Computed values

- gudmundite (FeSbS), iron vacancy: r2SCAN with HSE06 band edges (remark: further charges may be stable) luminescence band width at 300 K for capture of a hole by the defect with charge 0 0.18 eV
- MgGeN2 in I-42d, Ge on N's site: r2SCAN with HSE06 band edges luminescence band width at 300 K for capture of a hole by the defect with charge -1 0.46 eV
- GaAl$_2$N$_3$ in Cm, nitrogen-on-gallium antisite, site at 0 0 0, multiplicity 2, Wyckoff letter a: r2SCAN with HSE06 band edges emission linewidth at 300 K for electron capture by the +1 charge state 0.58 eV
- SrLuCuS3 in Cmcm, interstitial H: r2SCAN with HSE06 band edges luminescence band width at 300 K for capture of a hole by the defect with charge -1 0.50 eV
- La2MgTiO6 in P21/c, Al on Mg's site: r2SCAN with HSE06 band edges (remark: further charges may be stable) luminescence band width at 300 K for capture of a hole by the defect with charge 0 0.39 eV
- BaAl2(P2O7)2 in P-1, C on O's site, site 2i at 0.23 0.64 0.98: r2SCAN with HSE06 band edges emission linewidth at 300 K for electron capture by the +1 charge state 0.90 eV
- double perovskite Ba$_2$InNbO$_6$, substitutional potassium impurity at the barium site: r2SCAN with HSE06 band edges emission linewidth at 300 K for electron capture by the 0 charge state 0.62 eV
- zinc-blende CdS, substitutional nitrogen impurity at the sulfur site: hybrid DFT (HSE06) emission linewidth at 300 K for electron capture by the 0 charge state 0.43 eV
- Sr$_2$Sc$_2$(B$_2$O$_5$)(BO$_3$)$_2$ in P$\bar{1}$, substitutional beryllium impurity at the boron site, 2i site at (0.15, 0.84, 0.9): r2SCAN with HSE06 band edges (remark: further charges may be stable) emission linewidth at 300 K for electron capture by the 0 charge state 0.80 eV
- Nd$_2$Ti$_2$O$_5$S$_2$ in I4/mmm, substitutional nitrogen impurity at the sulfur site: r2SCAN with HSE06 band edges (remark: further charges may be stable) emission linewidth at 300 K for electron capture by the 0 charge state 0.57 eV
- cristobalite-type BPO4 in I-4, B vacancy: r2SCAN with HSE06 band edges (remark: further charges may be stable) emission linewidth at 300 K for electron capture by the -2 charge state 0.97 eV
- diamond cubic Si in Fd-3m, Si vacancy: r2SCAN with HSE06 band edges (remark: In silicon so small a cell misses the pairing of the vacancy's bonds, so +1 comes out stable, which it isn't, and in r2SCAN the levels were 0.4 eV off) emission linewidth at 300 K for electron capture by the +1 charge state 0.32 eV
- alumotantite (AlTaO$_4$), tantalum-on-aluminum antisite: r2SCAN with HSE06 band edges (remark: further charges may be stable) luminescence band width at 300 K for capture of a hole by the defect with charge +1 0.72 eV
- ZnTe in P6$_3$mc, tellurium-on-zinc antisite, 2b position, fractional coordinates 1/3, 2/3, 0.75: r2SCAN+rVV10 with HSE06 band edges (remark: further charges may be stable) luminescence band width at 300 K for capture of a hole by the defect with charge -2 0.32 eV
- AlSb, interstitial antimony: r2SCAN+rVV10 with HSE06 band edges (remark: further charges may be stable) emission linewidth at 300 K for electron capture by the 0 charge state 0.21 eV
- MgSiP$_2$ in Pna2$_1$, magnesium vacancy: r2SCAN with HSE06 band edges (remark: further charges may be stable) emission linewidth at 300 K for electron capture by the -1 charge state 0.29 eV
- AcCl$_3$ in P6$_3$/m, substitutional zirconium impurity at the actinium site: r2SCAN+rVV10 with HSE06 band edges luminescence band width at 300 K for capture of a hole by the defect with charge 0 0.50 eV
- Sr$_3$WO$_6$ in R$\bar{3}$, hydrogen interstitial: r2SCAN with HSE06 band edges luminescence band width at 300 K for capture of a hole by the defect with charge 0 0.68 eV
- ordered Sr$_{0.25}$Ca$_{0.75}$O in Pm$\bar{3}$m, interstitial oxygen: r2SCAN with HSE06 band edges (remark: further charges may be stable) luminescence band width at 300 K for capture of a hole by the defect with charge -2 0.67 eV
- Zn2TeSe in P3m1, Se on Zn's site, site 1b at 1/3 2/3 0.47: r2SCAN+rVV10 with HSE06 band edges (remark: further charges may be stable) luminescence band width at 300 K for capture of a hole by the defect with charge -2 0.22 eV
- hexagonal HfSrSi3O9 in P-6c2, hexagonal, Al-for-Hf substitution (Al_Hf): r2SCAN with HSE06 band edges (remark: further charges may be stable) emission linewidth at 300 K for electron capture by the 0 charge state 0.84 eV
- M-YTaO4 in C2/c, F on O's site, site 8f at 0.16 0.29 0.66: r2SCAN with HSE06 band edges luminescence band width at 300 K for capture of a hole by the defect with charge 0 0.69 eV
- MgTiIrAl in F$\bar{4}$3m, substitutional boron impurity at the aluminum site: r2SCAN with HSE06 band edges luminescence band width at 300 K for capture of a hole by the defect with charge -1 0.31 eV
- Li3NbO4 in I-43m, W on Nb's site: hybrid DFT (HSE06) luminescence band width at 300 K for capture of a hole by the defect with charge 0 0.78 eV